Simulation summary

| crystal | symmetry | theory | result |
|---|---|---|---|
| rhodium(III) oxide hydroxide (RhO(OH)) | #31 | r2SCAN meta-GGA | unit cell volume 65.84 Å³; number of atoms in the cell 8 |
| rock salt titanium(III) nitride | #225 | r2SCAN meta-GGA | volume of the unit cell 75.82 Å³; number of atoms in the cell 8 |
| HfZr2N4 | I-42d | DFT (PBEsol) | unit cell volume 431.6 Å³; number of atoms in the cell 28 |
| carbon (C) | #166 | vdW-DF-C09 | cell volume (hexagonal axes) 104.9 Å³; number of atoms in the cell 12 |
| Cd2SeS | #156 | HSE06+D3 | conventional cell volume 104.4 Å³; number of formula units Z 1 |
| Sc2Se2Te | Immm | DFT-LDA | cell volume V 250.0 Å³; number of formula units Z 2 |
| In3NAsSb | P3m1 | r2SCAN meta-GGA | cell volume V (12 atoms) 309.3 Å³ |
| NpCm2O6 | #164 | r²SCAN+U | cell volume 120.0 Å³; number of atoms in the cell 9; volume per atom 13.33 Å³ |
| SrReO3 | #36 | r2SCAN meta-GGA | cell volume V (80 atoms) 1016 Å³ |
| AlCo | P4/mmm | r2SCAN meta-GGA | unit-cell volume 22.45 Å³; number of atoms in the cell 2; volume per atom 11.23 Å³ |
| MoOs2Al | #225 | r²SCAN+rVV10 | unit cell volume (Z = 4) 228.1 Å³; volume per atom 14.25 Å³ |
| tellurium(IV) oxide (TeO2) | #33 | r²SCAN+rVV10 | unit cell volume 207.2 Å³; number of formula units Z 4 |